HSE06 run on RbO3 (space group #14) finished: calculated minimum direct band gap = 3.32 eV
HSE06 run on Sr2ScTaO6 (space group #12) finished: calculated minimum direct band gap = 5.09 eV, calculated band gap in the presence of spin-orbit coupling = 4.97 eV, calculated smallest direct gap including spin–orbit coupling (SOC) = 5.05 eV
r2SCAN run on Sc2TiSe4 (space group #12) finished: calculated minimum direct band gap = 0.53 eV
HSE06 run on Mg3MnTe4 (space group Pmn21) finished: calculated minimum direct band gap = 3.28 eV, calculated band gap in the presence of spin-orbit coupling = 3.11 eV
HSE06 run on AuCrS4 (space group #10) finished: calculated minimum direct band gap = 1.56 eV, calculated band gap in the presence of spin-orbit coupling = 0.84 eV
HSE06 run on C18H10N4O4Zn (space group P-1) finished: calculated minimum direct band gap = 3.79 eV, calculated band gap in the presence of spin-orbit coupling = 3.67 eV
r2SCAN+U run on MnAlO2(BO3) (space group #36) finished: calculated minimum direct band gap = 2.32 eV
HSE06 run on TlPbPS4 (space group #62) finished: calculated minimum direct band gap = 2.75 eV, calculated band gap in the presence of spin-orbit coupling = 2.46 eV, calculated smallest direct gap including spin–orbit coupling (SOC) = 2.46 eV
r2SCAN run on GeS2 (space group I-42d) finished: calculated minimum direct band gap = 3.14 eV
HSE06 run on Tl3Sc2UTe6 (space group #12) finished: calculated minimum direct band gap = 0.85 eV
r2SCAN+U run on RaV13O18 (space group #1) finished: calculated minimum direct band gap = 0.71 eV
r2SCAN+rVV10 run on CuWNO6 (space group #1) finished: calculated minimum direct band gap = 0.99 eV